BEEF-vdW, on RPBE's structures gives a (11-21)-oriented Fe2P-type Pt2Ge surface [P-62m] a BEEF-vdW adsorption energy of CO of -1.48 eV.